Simulation summary

[DFT-r2SCAN] FePO4 [Cmcm]: unit cell volume = 258.4 Å³, number of formula units Z = 4, volume per atom = 10.77 Å³
[DFT (LDA)] Ta5Cr [P4/mmm]: unit cell volume = 97.45 Å³, number of formula units Z = 1
[DFT-PBE] AuCl [I41/amd]: unit cell volume (16 atoms) = 452.9 Å³
[DFT-r2SCAN] YCuO3 [P63/mmc]: unit cell volume (Z = 2) = 122.1 Å³, volume per atom = 12.21 Å³
[optB86b-vdW] Li2Ga2SiGe [P-4m2]: unit cell volume = 104.2 Å³, number of formula units Z = 1
[DFT-r2SCAN] Sr3MgAl8 [R3m]: unit cell volume (hexagonal axes) = 804.6 Å³, number of formula units Z = 3
[rev-vdW-DF2] Ge3SnSi2N8 [Pm]: unit cell volume = 177.5 Å³, number of formula units Z = 1, volume per atom = 12.68 Å³
[SG4] ordered Zn1.5Cd0.5BiPN4 [P1]: unit cell volume = 202.2 Å³, number of atoms in the cell = 16
[MACE-MPA-0 (machine-learned potential)] La2CaMoO6 [R-3]: unit cell volume (hexagonal axes, 30 atoms) = 437.1 Å³
[DFT-r2SCAN] MgHgZnTe3 [P3m1]: unit cell volume (6 atoms) = 195.4 Å³
[DFT (LDA)] SrSnO3 [P4/mbm]: unit cell volume = 129.4 Å³, number of atoms in the cell = 10
[r2SCAN+D4] chalcocyanite (CuSO4): unit cell volume (Z = 4) = 268.6 Å³, volume per atom = 11.19 Å³